DFT results

DFT-r2SCAN run on monoclinic ZrO2 finished: distance to the next valence band = 0.13 eV
DFT-r2SCAN run on Hf4CN3 (Pm-3m, no. 221) finished: states at the Fermi level = 0.26 per eV per atom
r²SCAN+rVV10 run on Mn3Ga(001) on top of SrTiO3(100) (remark: this method failed a lab check: work of separation) finished: work of separation = 2.56 J/m²
DFT-r2SCAN run on Mg4Ba3Si4 (Immm, no. 71) finished: mean Bader charge (Ba) = 1.12 e, mean Bader charge (Mg) = 1.44 e, mean Bader charge (Si) = -2.28 e
r²SCAN+rVV10 run on TiHSeCl (R3m) finished: nearest neighbours (Ti–H) = 1.92 Å, nearest neighbours (H–Se) = 2.55 Å, nearest neighbours (Ti–Cl) = 2.55 Å
r²SCAN+rVV10 and r²SCAN run on CrO3 (Ama2) finished: largest longitudinal e = 0.24 C/m², size of hydrostatic d = 0.7 pC/N, largest thickness coupling k2 = 5.1 %, largest clamped film e31f = 0.31 C/m²
DFT-r2SCAN run on GaSr3O2 (Pmmn, no. 59) finished: volume = 21.4 Å³/atom
DFT-HSE06 run on GaFeMnO4 (Imma, no. 74) finished: sizes of the largest moments within atomic spheres (Fe) = 4.04 μB, sizes of the largest moments within atomic spheres (Mn) = 4.01 μB, sizes of the largest moments within atomic spheres (O) = 0.15 μB